Calculated properties

With a search for hops corrected in HSE06 (with a learned potential, which alone relaxed some or all structures), we obtain for In2O(PO4) (P-1) (remark: here with no correction for the supercell's size) a lowest barrier to long-range interstitial Cu migration with the HSE06 hybrid functional of 0.765 eV.